## B1 neptunium antimonide
DFT-r2SCAN results
magnetic moment per formula unit: 3.98 μB

## V2O5 (vanadium pentoxide) (space group I213, no. 199)
DFT-PBE results
total magnetic moment per formula unit: 0.00 μB